Calculated properties

formula  symmetry  system  theory  surface energy [J/m²]
monoclinic Ga<sub>3</sub>SiTiV<sub>11</sub>  Cm, #8  (1 3 0) surface plane  DFT-PBEsol  2.52